Computed values

BaErCuS3 (Cmcm) by r2SCAN + spin-orbit coupling -> undoped Seebeck coefficient (a, 900 K) -428 μV/K, undoped Seebeck coefficient (b, 900 K) -567 μV/K, undoped Seebeck coefficient (c, 900 K) -260 μV/K